| compound | space group | case | functional | remark | result |
|---|---|---|---|---|---|
| BaLu2O4 | Pnma, No. 62 | n-type conduction | r2SCAN + spin-orbit coupling | - | S at carrier concentration 1e+18 cm⁻³ and T = 600 K -536 μV/K; S at carrier concentration 1e+19 cm⁻³ and T = 600 K -339 μV/K; S at carrier concentration 1e+20 cm⁻³ and T = 600 K -157 μV/K; S at carrier concentration 1e+21 cm⁻³ and T = 600 K -41 μV/K |
| Mg3Al2N4 | C2/c, No. 15 | - | HSE06 with spin-orbit coupling where it matters, at 300 K | - | HSE06 electron DOS mass 0.29 m_e |
| Mg2RuRhAs2 | Ibam, No. 72 | - | r²SCAN | - | Drude plasma frequency 2.74 eV; rms band velocity at the Fermi level 3.41 ×10⁵ m/s; ρλ 23.8 ×10⁻¹⁶ Ω m²; lowest plasma frequency ωp 2.64 eV; ħω_p (max) 2.81 eV; ρ0λ along the best axis 22.4 ×10⁻¹⁶ Ω m² |
| WMo4Si3 | I4/mcm, No. 140 | - | r²SCAN | - | ρλ along the worst axis 19.2 ×10⁻¹⁶ Ω m² |
| Rb3NpSn2Te6 | C2/m, No. 12 | - | r2SCAN+rVV10 | - | Rb 4p orbital occupancy per atom 6.0; band center ε_4p − EF of occupied Rb states -11.58 eV; Np 6d orbital occupancy per atom 2.4; Np 5f orbital occupancy per atom 4.0; band center ε_5f − EF of occupied Np states -1.21 eV; Sn 5s orbital occupancy per atom 1.8 |
| NbWTi4Si2C8 | Pm, No. 6 | - | HSE | - | calculated band-gap energy 0.0 eV |
| (001)-oriented VMoAs2 surface | Pmc21, No. 26 | As-terminated, with Mo beneath | r²SCAN | - | vacuum work function 5.1 eV |
| Hg6Te5Se | Pm, No. 6 | - | r²SCAN | - | volume 35 Å³ per atom |
| ordered Ga0.2Al0.8P0.8As0.2 | Imm2, No. 44 | - | TPSS | - | calculated band-gap energy 1.4 eV |
| CeCmV2O8 | I-4m2, No. 119 | - | r2SCAN+U shifted to the HSE06 gap | - | calculated absorption threshold measured from the band-gap energy 0.01 eV; photon energy at which the direct absorption coefficient reaches 10 μm⁻¹ 5.14 eV; optical absorption coefficient for vertical transitions at a wavelength of 589 nm 2.5 per μm; ideal PCE at 0.5 μm absorber thickness (direct transitions only) 20.8 % |
| AuNi5Te8 | I-4m2, No. 119 | substitutional zinc on the nickel site (Zn_Ni) (4-fold site), 1 out of 10 | MS1 | doubtful: it includes the strain energy of another functional's geometry | energy of substitution 0.1 eV |
| NiBe2B | Pnma, No. 62 | - | r²SCAN | - | bulk modulus B 191 GPa |